DFT results

Calculations on NbRuSi in Ima2, #46 with r2SCAN yield a conventional cell volume of 526.7 Å³ and a number of formula units Z of 12.
With HSE06+D3, we obtain for Bi₂GeS₄ in R3̄m, #166 a conventional cell volume (hexagonal axes, Z = 3) of 485.5 Å³.
With r2SCAN, we obtain for HfCoV₂Ge₂ in I4mm, #107 a conventional cell volume of 180.9 Å³ and a number of formula units Z of 2.
Calculations on LaS2 in C2/m with HSE12 yield a conventional cell volume of 310.9 Å³ and a number of formula units Z of 4.
Calculations on AgAlSeS in P3m1 with r2SCAN yield a conventional cell volume of 79.40 Å³ and a number of atoms in the cell of 4.
Calculations on LiBiS₂ in P3m1, #156 with PBE yield a conventional cell volume of 95.56 Å³, a number of formula units Z of 1 and a volume per atom of 23.89 Å³.
With r²SCAN+D3(BJ), we obtain for AlCl3 in R-3 a conventional cell volume (hexagonal axes) of 531.3 Å³ and a number of atoms in the cell of 24.
Calculations on Mg₂Sc₆O in Fm3̄m, #225 with HISS yield a conventional cell volume (36 atoms) of 756.7 Å³.
With PBEsol, we obtain for Al2GaP2As in I4mm a conventional cell volume (12 atoms) of 202.3 Å³.
With PET-OMAD-S (machine-learned potential), we obtain for Sr₂IrRhZn₄ in Amm2, #38 a conventional cell volume of 331.5 Å³, a number of atoms in the cell of 16 and a volume per atom of 20.72 Å³.
With r2SCAN, we obtain for Rh3Sn4 in R-3m a conventional cell volume (hexagonal axes) of 396.1 Å³, a number of atoms in the cell of 21 and a volume per atom of 18.86 Å³.
Calculations on RbGe₃As₃ in Pnma, #62 with r2SCAN yield a conventional cell volume (28 atoms) of 775.3 Å³.